Within r²SCAN, K4MgCdO4 in I222 is found to have a M_tot of 0.00 μB per formula unit.

Within GGA-PBE, Li2MnV3O8 in R3m (remark: another spin order may be lower) is found to have a magnetic moment per formula unit of 8.00 μB.

CrPt intermetallic in No. 123 was studied in GGA-PBEsol, where its magnetic moment equals 0.00 μB per formula unit.

ZrFePt2 intermetallic in No. 12 was studied in r2SCAN+rVV10 (remark: another spin order may be lower), where its net magnetic moment equals 2.05 μB per formula unit.